Simulation summary

formula & space group & system & experimental value & functional & remark & result \\
\hline
GdFeO3-type BiMnO3 & - & - & BiMnO3 (monoclinic perovskite, C2): ordered moment 3.2 μB (for Mn, 20 K, neutron powder diffraction) & r2SCAN+U & - & local magnetic moment on Mn 3.41 μ_B \\
Mg12 Sr1 & #139 & - & - & r2SCAN & - & stiffness coefficient c11 80.1 GPa; stiffness coefficient c12 8.5 GPa; stiffness coefficient c13 19.6 GPa; stiffness coefficient c33 64.6 GPa; stiffness coefficient c44 23.2 GPa; stiffness coefficient c66 20.9 GPa \\
Mg1 Mn1 Pt2 & #123 & - & - & r2SCAN & - & absolute local spin moment on Mn including SOC 4.04 μ_B \\
ZrOs2/AlN (10-10) interface & - & - & - & r2SCAN with HSE06 band edges & this method failed its lab check & n-type Schottky barrier 2.65 eV; p-type Schottky barrier 2.96 eV \\
K2BaSrO3 & R3m & no spin & - & r2SCAN & - & ρ 4.06 g cm⁻³; cohesive energy 4.08 eV per atom \\
HfZr3Nb & P-1 & - & - & r2SCAN & - & (ρλ)_max (worst transport axis) 20.5 ×10⁻¹⁶ Ω m² \\
ordered ZrAs0.75P0.25 & #164 & - & - & r2SCAN & - & nearest-neighbour Zr–P distance 2.60 angstrom; nearest-neighbour Zr–As distance 2.67 angstrom \\
CsNiBr3 & P63/mmc & neutral Br vacancy, 30-atom cell, from the pure elements & - & PET-OMat-S (machine-learned potential) & - & defect formation enthalpy ΔHf 1.45 eV \\